First-principles data

- zinc-blende AlAs (space group F-43m), O on As's site next to O on As's site: r²SCAN (remark: the host may rearrange around O_As–O_As(0); the host may rearrange around O_As–O_As(-2)) (0/−2) defect level above the top of the valence band 1.84 eV
- wurtzite GaN, W dopant on a Ga site (WGa): HSE06 (remark: further charges may be stable) (+3/+2) defect level above the top of the valence band 1.44 eV, (+3/+2) defect level below the bottom of the conduction band 1.76 eV, (+2/+1) defect level above the top of the valence band 1.90 eV, (+2/+1) defect level below the bottom of the conduction band 1.29 eV
- monoclinic HfO2 (space group P21/c), Si dopant on a Hf site (SiHf): HSE06 (−1/−2) defect level above the top of the valence band 4.93 eV, (−1/−2) defect level below the bottom of the conduction band 0.78 eV
- wolframite-type NbO4Sc, N dopant on an O site (NO), site 4g at 0.28 0.39 0.06: HSE06 (remark: further charges may be stable) (+3/+1) defect level above the top of the valence band 2.00 eV, (+3/+1) defect level below the bottom of the conduction band 3.21 eV, (+1/0) defect level above the top of the valence band 2.04 eV, donor ionization energy (+1/0) 3.17 eV, acceptor ionization energy (0/−1) 2.06 eV, (0/−1) defect level below the bottom of the conduction band 3.14 eV